* RbNaInI₃ in P2₁/m, #11: r²SCAN+rVV10 average net Bader charge per Rb atom 0.83 e, average net Bader charge per Na atom 0.86 e, average net Bader charge per In atom 0.53 e, average net Bader charge per I atom -0.74 e
* Sr₄Mn₂O₇ in P2₁/c, #14: r²SCAN+U energy above the ground-state hull 0.0 meV per atom, mass density 5.16 g/cm^3
* La₃Sb₂S in P-3m1, #164: r²SCAN+rVV10 (remark: metallic, and in good metals electrons carry most of the heat) κe at 300 K (Wiedemann–Franz, r2SCAN) 15 W m⁻¹ K⁻¹, K/μ 1.77, longitudinal acoustic velocity 4.32 km/s, transverse speed of sound 2.45 km/s, average sound velocity 2.73 km/s, Debye temperature (ΘD) 257 K, minimum lattice contribution to the thermal conductivity 0.51 W m⁻¹ K⁻¹
* Cd₄BeS₅ in I-4, #82, S_Cd center: DD-RSH-CAM (0/+) CTL above the VBM 0.97 eV, (0/+) CTL below the CBM 2.17 eV, (2-/0) CTL above the VBM 2.44 eV, (2-/0) CTL below the CBM 0.70 eV